First-principles data

We ran r2SCAN on Rb3Au7 in Cmmm and found that its reflectance (450 nm) is 46 %, its reflectance (550 nm) is 36 %, its reflectance (633 nm) is 33 % and its reflectance (650 nm) is 33 %. When Pd2Se in C2/c is calculated with r2SCAN, the reflectance (450 nm) is 58 %, the reflectance (550 nm) is 61 %, the reflectance (633 nm) is 63 % and the reflectance (650 nm) is 63 %. When YPdSb2 in P4/nmm is calculated with r2SCAN, the reflectance (450 nm) is 48 %, the reflectance (550 nm) is 42 %, the reflectance (633 nm) is 56 % and the reflectance (650 nm) is 58 %. We ran r2SCAN on PdGaAl in F-43m and found that its reflectance (450 nm) is 33 %, its reflectance (550 nm) is 78 %, its reflectance (633 nm) is 90 % and its reflectance (650 nm) is 91 %. We ran r2SCAN on FeCoRuAl in F-43m and found that its reflectance (450 nm) is 56 %, its reflectance (550 nm) is 62 %, its reflectance (633 nm) is 58 % and its reflectance (650 nm) is 57 %. When Mn2CrAl in Fm-3m is calculated with r2SCAN, the reflectance (450 nm) is 48 %, the reflectance (550 nm) is 35 %, the reflectance (633 nm) is 40 % and the reflectance (650 nm) is 43 %. When LaPt2Ga2 in I4/mmm is calculated with r2SCAN, the reflectance (450 nm) is 42 %, the reflectance (550 nm) is 51 %, the reflectance (633 nm) is 56 % and the reflectance (650 nm) is 58 %. We ran r2SCAN+rVV10 on CuSnTe2 in P2/m and found that its reflectance (450 nm) is 46 %, its reflectance (550 nm) is 48 %, its reflectance (633 nm) is 44 % and its reflectance (650 nm) is 43 %. We ran r2SCAN+rVV10 on Ca2In3Bi3 in Pmmm and found that its reflectance (450 nm) is 70 %, its reflectance (550 nm) is 74 %, its reflectance (633 nm) is 75 % and its reflectance (650 nm) is 75 %. We ran r2SCAN on FeNiRh2 in I4/mmm and found that its reflectance (450 nm) is 72 %, its reflectance (550 nm) is 74 %, its reflectance (633 nm) is 73 % and its reflectance (650 nm) is 73 %. We ran r2SCAN on Ba2IrPd3Sn4 in P-4m2 and found that its reflectance (450 nm) is 40 %, its reflectance (550 nm) is 58 %, its reflectance (633 nm) is 60 % and its reflectance (650 nm) is 61 %. We ran r2SCAN on YScZr2N4 in Imma and found that its reflectance (450 nm) is 10 %, its reflectance (550 nm) is 54 %, its reflectance (633 nm) is 83 % and its reflectance (650 nm) is 85 %. When Zr2Cu2GeSiP2 in P-4m2 is calculated with r2SCAN, the reflectance (450 nm) is 46 %, the reflectance (550 nm) is 48 %, the reflectance (633 nm) is 49 % and the reflectance (650 nm) is 49 %. We ran r2SCAN+rVV10 on In3Te4 in R-3m and found that its reflectance (450 nm) is 50 %, its reflectance (550 nm) is 42 %, its reflectance (633 nm) is 43 % and its reflectance (650 nm) is 43 %. When Y3Mg2AgAu2In in Amm2 is calculated with r2SCAN, the reflectance (450 nm) is 53 %, the reflectance (550 nm) is 58 %, the reflectance (633 nm) is 61 % and the reflectance (650 nm) is 61 %. When Rh5In4Ga in P4/mmm is calculated with r2SCAN, the reflectance (450 nm) is 45 %, the reflectance (550 nm) is 47 %, the reflectance (633 nm) is 49 % and the reflectance (650 nm) is 50 %.